Calculated properties

Task: estimate the r2SCAN+rVV10 result for RbGaS2 (No. 15).
Answer: ΔE_f -1.2 eV/atom

Task: estimate the PBE result for BaSn3 (No. 194).
Answer: net magnetic moment μ 0.0 μB/atom

Q: What does HSE06 give for Li2Hf3O7 (No. 4)?
A: The calculated VBM–CBM gap is 6.2 eV.

Q: What does r2SCAN give for NaSnN (No. 186)?
A: The ΔE_f is -0.2 eV/atom.

Q: What does a symmetry test for piezoelectricity give for ordered Zr0.5Ti0.5O2 (No. 13)?
A: The magnitude of the longitudinal piezoelectric coefficient d_33 along c is 0.0 pC/N, the highest piezoelectric coupling k² for thickness-longitudinal vibration is 0.0 %, the maximum longitudinal piezoelectric strain coefficient is 0.0 pC/N, the highest longitudinal piezoelectric stress constant is 0.00 C/m2, the largest thin-film transverse piezoelectric coefficient e31,f is 0.00 C/m2 and the maximum longitudinal piezoelectric voltage coefficient is 0 mV m/N.

Task: estimate the r2SCAN+U result for Cs3Co2Fe3O10 (No. 5).
Answer: maximum atomic magnetic moment μ_max 3.64 μ_B, saturation magnetization 0.00 T and lowest energy among non-FM spin configurations, referenced to FM -542 meV per magnetic atom

Q: What does PBE+D3(BJ) give for a 2D form of ordered Hf0.25Zr0.75Se2 (No. 164) (3 layers)?
A: The energy of cleavage is 0.5 J/m2.

Q: What does r2SCAN+U give for Ba2MnTiO6 (No. 160)?
A: The density is 5.99 g/cm^3 and the ΔE vs. competing phases is -4 meV/atom.